DFT results

With r2SCAN, we obtain for monoclinic Ga7BN8 (space group Cm) a specific heat at 300 K of 0.444 J/(g K).
Calculations on high-pressure clinoenstatite (MgSiO3) (space group C2/c) with r2SCAN yield a specific heat at 300 K of 0.811 J/(g K).